DFT results

Task: estimate the DFT-r2SCAN result for a (011)-oriented CaTe₂O₅ surface (P2₁/c).
Answer: surface energy 0.4 J/m²

Q: What does r2SCAN + spin-orbit coupling give for free holes in ScInS₃ (P2₁/m)?
A: The Seebeck coefficient at 300 K and a carrier concentration of 1e+18 cm⁻³ is 505 μV K⁻¹, the Seebeck coefficient at 300 K and a carrier concentration of 1e+19 cm⁻³ is 310 μV K⁻¹, the Seebeck coefficient at 300 K and a carrier concentration of 1e+20 cm⁻³ is 134 μV K⁻¹ and the Seebeck coefficient at 300 K and a carrier concentration of 1e+21 cm⁻³ is 41 μV K⁻¹.

Q: What does r2SCAN + spin-orbit coupling give for Cu2ZnSiTe2Se2 (C2) (remark: The undoped crystal's own electrons and holes change the coefficient by 10 μV/K or more up to 10¹⁸ per cm³ at 600 K and up to 10¹⁹ at 900 K, and the second set's often at heavier doping and lower temperature too. Those values, of which some even have their sign reversed, hang on the gap, and on giving electrons and holes the same relaxation time. r2SCAN usually makes a gap too narrow. HSE06 gives these bands a gap of 1.24 eV)?
A: The 600 K thermoelectric power (TEP) without doping is -354 μV K⁻¹ and the 900 K thermoelectric power (TEP) without doping is -237 μV K⁻¹.

Task: estimate the DFT-r2SCAN result for Sc₄Ni₂RhZn (R3̄m).
Answer: mean ε2 over 800–2500 nm (interband only, no Drude term) 26